Crystal; Symmetry; Method; Result
SrRh2; Fd-3m; LDA; "cell volume 433.4 Å³; number of atoms in the cell 24"
NaMgPSO3·9H2O; P21; r2SCAN+rVV10; "cell volume 613.4 Å³; number of atoms in the cell 68"
IrTeI; F-43m; r2SCAN+rVV10; cell volume (48 atoms) 1409 Å³
CuGaSSe; P3m1; PBEsol; "cell volume V (4 atoms) 80.99 Å³; volume per atom 20.25 Å³"
GeO2; P43212; MACE-MPA-0 (machine-learned potential); unit cell volume (Z = 4) 193.2 Å³
LiPt2O3(OH)3; Cm; r2SCAN+D4; cell volume V (24 atoms) 219.8 Å³
Al5P3As2; C2; r2SCAN; "conventional cell volume 428.9 Å³; number of atoms in the cell 20"
KCl3; Pnnm; r2SCAN; "unit cell volume 239.5 Å³; number of atoms in the cell 8"
In3B2As5; Imm2; LDA; unit cell volume (Z = 2) 418.2 Å³
SrTa2O6; P4/mmm; GAM; "unit cell volume 125.9 Å³; number of atoms in the cell 9"
In4AlP2Sb3; Imm2; HSE06; "conventional cell volume 596.2 Å³; number of formula units Z 2; volume per atom 29.81 Å³"
Zr2NbC2; C2/c; PBEsol; cell volume (Z = 4) 290.4 Å³
CaCu6MnTc8O24; R3; r2SCAN+U+rVV10; "unit cell volume (hexagonal axes) 1252 Å³; number of formula units Z 3"
In3P2As; P3m1; GFN1-xTB (tight binding); unit cell volume (6 atoms) 162.2 Å³
NaBaHfBiO6; F-43m; AM05; "volume of the unit cell (Z = 4) 567.9 Å³; volume per atom 14.20 Å³"
Cm2O2(CO3); Cmcm; r2SCAN; "unit-cell volume (32 atoms) 427.5 Å³; volume per atom 13.36 Å³"